First-principles data

At the Boltzmann equation in r2SCAN+U level, MgCr2O4 (space group Fd-3m) (temperature: 600) (remark: without scattering by spins) shows a mean phonon thermal conductivity κ<sub>ph</sub> at 600 K calculated using r2SCAN with a Hubbard U correction of 24.1 W/m-K, a lattice thermal conductivity along the least conductive direction at 600 K (BTE, r2SCAN+U) of 24.11 W/m-K and a r2SCAN+U Boltzmann-transport phonon thermal conductivity anisotropy factor (highest/lowest direction) at T = 600 K of 1.00.